Simulation summary

Calculations on La₂Pd₆Ga [P3̄m1, No. 164] with r2SCAN meta-GGA yield a real permittivity ε′ at 633 nm of 6.6 and an imaginary relative permittivity (2nk) at 633 nm of 21. With r2SCAN meta-GGA, we obtain for Au₅Zn₇ [C2/m, No. 12] a real permittivity ε′ at 633 nm of -19 and an imaginary relative permittivity (2nk) at 633 nm of 17. Calculations on BaRuRhAs₂ [I4̄m2, No. 119] with r2SCAN meta-GGA yield a real permittivity ε′ at 633 nm of 3.2 and an imaginary relative permittivity (2nk) at 633 nm of 16. With r²SCAN+rVV10, we obtain for C16H6CuN8 [P-1] a real permittivity ε′ at 633 nm of 3.3 and an imaginary relative permittivity (2nk) at 633 nm of 1.1. With r2SCAN meta-GGA, we obtain for Ca₃Ni₆Sb₄As₂ [Immm, No. 71] a real permittivity ε′ at 633 nm of 0.33 and an imaginary relative permittivity (2nk) at 633 nm of 14. With r2SCAN meta-GGA, we obtain for WRhPt₆ [I4/mmm, No. 139] a real permittivity ε′ at 633 nm of -16 and an imaginary relative permittivity (2nk) at 633 nm of 34. Calculations on LaAgGa [Imm2, No. 44] with r2SCAN meta-GGA yield a real permittivity ε′ at 633 nm of -2.8 and an imaginary relative permittivity (2nk) at 633 nm of 22. With r2SCAN meta-GGA, we obtain for BaEuAg2S2F2 [P4mm] a real permittivity ε′ at 633 nm of 5.7 and an imaginary relative permittivity (2nk) at 633 nm of 0.39. With r2SCAN meta-GGA, we obtain for ScPd₃Au₄ [Immm, No. 71] a real permittivity ε′ at 633 nm of 3.6 and an imaginary relative permittivity (2nk) at 633 nm of 22. With r2SCAN meta-GGA, we obtain for La₄Ag₂ZnAl [R3̄m, No. 166] a real permittivity ε′ at 633 nm of -3.1 and an imaginary relative permittivity (2nk) at 633 nm of 17. With r2SCAN meta-GGA, we obtain for TaFeNi2 [P4/mmm] a real permittivity ε′ at 633 nm of 13 and an imaginary relative permittivity (2nk) at 633 nm of 32. Calculations on YFe₄Al [F4̄3m, No. 216] with r2SCAN meta-GGA yield a real permittivity ε′ at 633 nm of -0.84 and an imaginary relative permittivity (2nk) at 633 nm of 19. Calculations on Sr₂Pt₅Ge₄ [Fmmm, No. 69] with r2SCAN meta-GGA yield a real permittivity ε′ at 633 nm of -2.7 and an imaginary relative permittivity (2nk) at 633 nm of 13. With r2SCAN meta-GGA, we obtain for Y₃Ga₅ [Cmcm, No. 63] a real permittivity ε′ at 633 nm of -0.41 and an imaginary relative permittivity (2nk) at 633 nm of 16. Calculations on La2Pt9Al [Cmmm] with r2SCAN meta-GGA yield a real permittivity ε′ at 633 nm of -5.0 and an imaginary relative permittivity (2nk) at 633 nm of 28. With r2SCAN meta-GGA, we obtain for CsPo2O6 [Fd-3m] a real permittivity ε′ at 633 nm of 2.5 and an imaginary relative permittivity (2nk) at 633 nm of 0.78. With r2SCAN meta-GGA, we obtain for Sc₂PtAl [P4/mmm, No. 123] a real permittivity ε′ at 633 nm of -2.5 and an imaginary relative permittivity (2nk) at 633 nm of 19. With r²SCAN+rVV10, we obtain for Y₂Bi₂O [C2/m, No. 12] a real permittivity ε′ at 633 nm of 7.7 and an imaginary relative permittivity (2nk) at 633 nm of 13. With r2SCAN meta-GGA, we obtain for Hf₃IrSi₃ [C2/m, No. 12] a real permittivity ε′ at 633 nm of 5.7 and an imaginary relative permittivity (2nk) at 633 nm of 19. With r2SCAN meta-GGA, we obtain for Ni2RhP [Cmcm] a real permittivity ε′ at 633 nm of -2.4 and an imaginary relative permittivity (2nk) at 633 nm of 20. Calculations on La₄GeSe₃ [I4/mmm, No. 139] with r²SCAN+rVV10 yield a real permittivity ε′ at 633 nm of 3.0 and an imaginary relative permittivity (2nk) at 633 nm of 6.4. Calculations on MgZr₂Ag [P4mm, No. 99] with r2SCAN meta-GGA yield a real permittivity ε′ at 633 nm of -8.9 and an imaginary relative permittivity (2nk) at 633 nm of 25. Calculations on Au3Sb2 [C2/c] with r2SCAN meta-GGA yield a real permittivity ε′ at 633 nm of -4.1 and an imaginary relative permittivity (2nk) at 633 nm of 18. With r2SCAN meta-GGA, we obtain for CeRuSi [P4/nmm] a real permittivity ε′ at 633 nm of 4.8 and an imaginary relative permittivity (2nk) at 633 nm of 17. With r2SCAN meta-GGA, we obtain for MgPd₂ [I4/mmm, No. 139] a real permittivity ε′ at 633 nm of -6.5 and an imaginary relative permittivity (2nk) at 633 nm of 13. With r2SCAN meta-GGA, we obtain for LaMg₂Pd₂Sn₂ [R3̄m, No. 166] a real permittivity ε′ at 633 nm of 2.5 and an imaginary relative permittivity (2nk) at 633 nm of 9.6. With r2SCAN meta-GGA, we obtain for Sr₂CuAuAl₄ [Amm2, No. 38] a real permittivity ε′ at 633 nm of 0.72 and an imaginary relative permittivity (2nk) at 633 nm of 15. Calculations on Cu₂Ag₃Zn₄ [C2/m, No. 12] with r2SCAN meta-GGA yield a real permittivity ε′ at 633 nm of -16 and an imaginary relative permittivity (2nk) at 633 nm of 5.5. With r2SCAN meta-GGA, we obtain for Sr₃Cu₂Sn₄ [C2/m, No. 12] a real permittivity ε′ at 633 nm of 3.9 and an imaginary relative permittivity (2nk) at 633 nm of 15. Calculations on CaZn₄Sn₃ [P4/mmm, No. 123] with r2SCAN meta-GGA yield a real permittivity ε′ at 633 nm of 1.7 and an imaginary relative permittivity (2nk) at 633 nm of 22. Calculations on Pd2AgAu [I4/mmm] with r2SCAN meta-GGA yield a real permittivity ε′ at 633 nm of -6.2 and an imaginary relative permittivity (2nk) at 633 nm of 16. Calculations on Ni₅PdSbTe₂ [I4mm, No. 107] with r2SCAN meta-GGA yield a real permittivity ε′ at 633 nm of -7.4 and an imaginary relative permittivity (2nk) at 633 nm of 12.